Rb2TeO2F4 (I4/m, No. 87) / DFT-PBEsol / min. optical phonon freq. at Γ (imag. as negative) 67.68 cm^-1 / relative permittivity εr (electronic contribution, averaged over directions) 2.199 / n_avg (long-wavelength limit, mean over directions) 1.483 / birefringence n∥ − n⊥ relative to the optic axis 0.047
Hf2NbC3 (P-3m1, No. 164), uniaxial strain ε = +0.8% along [0001] / DFT-HSE06 / min. optical phonon freq. at Γ (imag. as negative) 118.1 cm^-1
Sr2ZnTe2F2 (P-4m2), +1.2% biaxial strain in the (100) plane / DFT-PBEsol / min. optical phonon freq. at Γ (imag. as negative) 60.25 cm^-1 / relative permittivity εr (electronic contribution, averaged over directions) 5.792 / n_avg (long-wavelength limit, mean over directions) 2.407
Sn5Si2C (P3m1, No. 156), pressurized to 4 GPa / DFT-r2SCAN / min. optical phonon freq. at Γ (imag. as negative) 30.57 cm^-1
Yb6LuScO2 (Fm-3m, No. 225) / DFT-r2SCAN (remark: doubtful) / min. optical phonon freq. at Γ (imag. as negative) 44.25 cm^-1
Ag3NbO4 (Imm2, No. 44) / DFT-PBEsol / min. optical phonon freq. at Γ (imag. as negative) -115.4 cm^-1
In2AlGaSe4 (P1) / DFT-r2SCAN / min. optical phonon freq. at Γ (imag. as negative) 22.85 cm^-1 / n_avg (long-wavelength limit, mean over directions) 2.938
ZnSnSSe (R-3m, No. 166) / PET-MAD-S 1.6 (machine-learned potential) / min. optical phonon freq. at Γ (imag. as negative) -67.49 cm^-1
NbRuGe (P-6m2, No. 187) / rev-vdW-DF2 / min. optical phonon freq. at Γ (imag. as negative) 108.5 cm^-1
Cu2HgTiSe2Te2 (Fmm2) / PET-OMAD-S (machine-learned potential) / min. optical phonon freq. at Γ (imag. as negative) 27.74 cm^-1
fluorite-type PtAl2 (Fm-3m), -3.6% uniaxial strain along [001], other dimensions held / DFT-HSE06 / min. optical phonon freq. at Γ (imag. as negative) 253.0 cm^-1
KMgCuSe2 (P2/c, No. 13), pressurized to 4 GPa / DFT-r2SCAN (remark: doubtful: two programs disagree under PBEsol) / min. optical phonon freq. at Γ (imag. as negative) -51.33 cm^-1
Li2TlInI4 (P2/m, No. 10) / DFT-r2SCAN / min. optical phonon freq. at Γ (imag. as negative) 27.16 cm^-1 / relative permittivity εr (electronic contribution, averaged over directions) 4.893 / n_avg (long-wavelength limit, mean over directions) 2.212
Al4NAs3 (Amm2, No. 38), (010) plane strained biaxially by +1% / GFN1-xTB (tight binding) (remark: doubtful: it relaxed to a cell whose proportions differ from the given one's by over 8%) / min. optical phonon freq. at Γ (imag. as negative) 22.64 cm^-1
TiCoPtAl (I-4m2, No. 119) / SevenNet-0 (machine-learned potential) / min. optical phonon freq. at Γ (imag. as negative) 89.34 cm^-1
AgRhS2 (R-3m, No. 166) / SOGGA / min. optical phonon freq. at Γ (imag. as negative) 67.45 cm^-1